Computed values

Formula & Symmetry & System & Method & Change of net moment [μB] \\
\hline
ilmenite magnesium titanium trioxide & - & neutral vacancy on the titanium sublattice (VTi), Ti-rich limit & r²SCAN & 0.0 \\
tetragonal WO3 & P4/ncc & neutral W vacancy, W-rich & r²SCAN & 0.0 \\
Ba3CoNb2O9 (barium cobalt niobate) & P-3m1 & neutral vacancy on the oxygen sublattice (VO), 6i site at (0.17, 0.83, 0.68), O-rich conditions & r2SCAN+U & 2 \\
BaV3O8 & P2_1/m & neutral vacancy on the oxygen sublattice (v_O), in the oxygen-rich limit, 2e position at fractional coordinates 0.17, 0.25, 0.07 & r2SCAN+U & 2 \\